Simulation summary

MgO6PtY2 in P2_1/c / r²SCAN / electric field gradient V_zz at Y: -8.47 ×10²¹ V/m² / asymmetry parameter of the electric field gradient at Y: 0.47 / electric field gradient V_zz at Mg: -0.36 ×10²¹ V/m² / asymmetry parameter of the electric field gradient at Mg: 0.85 / absolute value of the nuclear quadrupole coupling constant of magnesium: 1.71 MHz / frequency of the uppermost Mg NQR line: 0.464 MHz
CaP2Rh2 in I4/mmm / r²SCAN / electric field gradient V_zz at Ca: -0.77 ×10²¹ V/m² / asymmetry parameter of the electric field gradient at Ca: 0.00 / absolute value of the nuclear quadrupole coupling constant of calcium: 0.760 MHz / frequency of the uppermost Ca NQR line: 0.163 MHz / electric field gradient V_zz at Rh: -0.57 ×10²¹ V/m² / asymmetry parameter of the electric field gradient at Rh: 0.00
NiAuGa4 in P4/mmm / r²SCAN / electric field gradient V_zz at Ni: 0.75 ×10²¹ V/m² / asymmetry parameter of the electric field gradient at Ni: 0.00 / absolute value of the nuclear quadrupole coupling constant of nickel: 2.95 MHz / frequency of the uppermost Ni NQR line: 1.48 MHz / electric field gradient V_zz at Ga: -4.68 ×10²¹ V/m² / asymmetry parameter of the electric field gradient at Ga: 0.92
BaMn6O12 in C2/m / r2SCAN+U / electric field gradient V_zz at Ba: 15.8 ×10²¹ V/m² / asymmetry parameter of the electric field gradient at Ba: 0.08 / absolute value of the nuclear quadrupole coupling constant of barium: 90.4 MHz / frequency of the uppermost Ba NQR line: 45.2 MHz
CaCoIn4 in Pmma / r²SCAN / electric field gradient V_zz at Ca: -1.84 ×10²¹ V/m² / asymmetry parameter of the electric field gradient at Ca: 0.91 / absolute value of the nuclear quadrupole coupling constant of calcium: 1.81 MHz / frequency of the uppermost Ca NQR line: 0.355 MHz / electric field gradient V_zz at Co: -0.56 ×10²¹ V/m² / asymmetry parameter of the electric field gradient at Co: 0.91
Al2ScTi in P4/mmm / r²SCAN / electric field gradient V_zz at Sc: 0.33 ×10²¹ V/m² / asymmetry parameter of the electric field gradient at Sc: 0.00 / absolute value of the nuclear quadrupole coupling constant of scandium: 1.77 MHz / frequency of the uppermost Sc NQR line: 0.380 MHz / electric field gradient V_zz at Ti: -0.07 ×10²¹ V/m² / asymmetry parameter of the electric field gradient at Ti: 0.00
Au3Ba2GaSn4 in P-4m2 / r²SCAN / electric field gradient V_zz at Ba: 4.03 ×10²¹ V/m² / asymmetry parameter of the electric field gradient at Ba: 0.92 / absolute value of the nuclear quadrupole coupling constant of barium: 23.0 MHz / frequency of the uppermost Ba NQR line: 13.0 MHz / electric field gradient V_zz at Ga: -5.79 ×10²¹ V/m² / asymmetry parameter of the electric field gradient at Ga: 0.00
Ag2AsBaSe4 in I222 / r2SCAN+rVV10 / electric field gradient V_zz at Ag: -12.4 ×10²¹ V/m² / asymmetry parameter of the electric field gradient at Ag: 0.45 / electric field gradient V_zz at Ba: -3.68 ×10²¹ V/m² / asymmetry parameter of the electric field gradient at Ba: 0.46 / absolute value of the nuclear quadrupole coupling constant of barium: 21.0 MHz / frequency of the uppermost Ba NQR line: 10.9 MHz